First-principles data

compound  space group  method  result
triclinic Al2Te5  P-1  HSE06+D3  conventional cell volume (Z = 1) 230.9 Å³
orthorhombic Na3BaAs2  Immm  r2SCAN+rVV10  conventional cell volume 645.6 Å³; number of formula units Z 4